First-principles data

Yb2O2Se (space group #164) | PBEsol (remark: doubtful) | heat of formation -2.63 eV atom⁻¹